First-principles data

Crystal  Symmetry  Case  observed  Method  Result
Ba2ScNpO6  C2/m  -  -  r2SCAN shifted to the HSE06 gap  index of refraction at 589 nm almost perpendicular to the ab-plane 2.06; n (E ∥ b, λ = 589 nm) 2.08; real part of the refractive index at 589 nm with the electric field 6° off the a axis 2.08
Ba₄NiRe₂O₁₂ (barium nickel rhenium oxide)  #166  -  -  r2SCAN+U  electron effective mass in the ab plane 1.8 m₀; c-axis electron effective mass 9.8 m₀
Sr₂PtCu₃As₄ (strontium platinum copper arsenide)  #115  -  -  r2SCAN meta-GGA  density of states at the Fermi energy 0.40 per eV per atom
V₆AuGe (vanadium gold germanide)  #200  -  -  r2SCAN meta-GGA  avg. Bader vol. (V) 11.9 Å³; avg. Bader vol. (Au) 22.4 Å³; avg. Bader vol. (Ge) 19.4 Å³
perovskite BaSnO₃  -  -  bulk modulus = 145.87 GPa (cubic, ceramic, 298 K, about 95% dense, derived from measured E and G)  optB86b-vdW  bulk modulus B_0 146 GPa
intermetallic In₅SnBi₂  #55  -  -  r2SCAN+rVV10  In 5s projected DOS at the Fermi level (states/eV per In atom) 0.13; In 5p projected DOS at the Fermi level (states/eV per In atom) 0.25; Sn 5s projected DOS at the Fermi level (states/eV per Sn atom) 0.072; Sn 5p projected DOS at the Fermi level (states/eV per Sn atom) 0.39; Bi 6s projected DOS at the Fermi level (states/eV per Bi atom) 0.040; Bi 6p projected DOS at the Fermi level (states/eV per Bi atom) 0.47
intermetallic HfFePd₆  #123  fixed HfTiPd₆ cell  -  r2SCAN meta-GGA  average nearest-neighbour interatomic distance 2.755 Å; mean distance between the iron site and the 12 closest atoms 2.764 Å
Ag₂Cd₃P₁₀ (silver cadmium phosphide)  #160  Si(P), site at 0 0 0.53, multiplicity 3, Wyckoff letter a  -  r2SCAN with HSE06 band edges  zero-phonon energy for electron capture at a centre of charge 0 0.95 eV; relaxation energy for electron capture in charge state 0 0.16 eV; mean phonon energy E_ph for capture of an electron by the 0 charge state 41 meV; lower bound on the Huang–Rhys factor S for electron capture in charge state 0 3.9; classical ΔE_b for nonradiative electron capture at charge 0 0.97 eV; peak emission energy E_em for electron capture at charge 0 (if radiative) 0.79 eV
Ba₃Cr₂NpO₉ (barium chromium neptunium oxide)  #164  -  -  r2SCAN+U  electron density-of-states effective mass 26 m₀; CB effective density of states at 300 K 3.4e+21 per cm³; energy separation to the next conduction band of the same spin 0.00 eV; hole mass 5.3 m₀; hole density-of-states effective mass 8.6 m₀; N_V (300 K) 6.4e+20 per cm³
Ba₂ZnN₂ (barium zinc nitride)  #139  -  -  rev-vdW-DF2  magnetic moment per atom 0.00 μ_B/atom
TiCo2Si6  P-3m1  -  -  PBEsol+DMFT  largest paramagnetic-state d-shell local moment at long times 0.106 Bohr magnetons; largest instantaneous d-electron local moment 1.629 Bohr magnetons; mass enhancement m*/m 1.118
In₈As₆Te₃  #157  -  -  r2SCAN+rVV10  average surface energy γ_avg of the Wulff particle 0.36 J/m²; fraction of the Wulff shape covered by the predominant {hkl} family 58 %; ECS flatness 2.5; elongation of the equilibrium morphology 1; formation energy of a 5-nanometer particle -0.236 eV per atom
intermetallic Y₈CoIr₂  #12  -  -  r2SCAN meta-GGA  imaginary part of the interband dielectric function at 0.5 eV 65; imaginary part of the interband dielectric function at 0.75 eV 40; imaginary part of the interband dielectric function at 1 eV 29; imaginary part of the interband dielectric function at 1.25 eV 24; imaginary part of the interband dielectric function at 1.5 eV 22; imaginary part of the interband dielectric function at 2 eV 16
La₂NiSnO₆ (lanthanum nickel tin oxide)  #148  -  -  r2SCAN+U  magnitude of the Ni quadrupole coupling constant 0.406 MHz; frequency of the uppermost Ni NQR line 0.205 MHz; principal EFG component V_zz at the Sn site 2.09 ×10²¹ V/m²; electric field gradient asymmetry η at the tin nucleus 0.00; principal EFG component V_zz at the O site 5.53 ×10²¹ V/m²; electric field gradient asymmetry η at the oxygen nucleus 0.29
Cs₂GeP₄O₁₃  #2  -  -  r2SCAN meta-GGA  volume 15.4 A^3/atom
Na4Sn3GeP4  R3m  -  -  r2SCAN+rVV10  layer exfoliation energy 68.9 meV/Å²; E_exf (no vdW term) 55.1 meV/Å²